Calculated properties

* monoclinic Cu4ZnO3 (copper zinc oxide) in C2, no. 5: DFT-r2SCAN total spin moment 0.00 μB/formula unit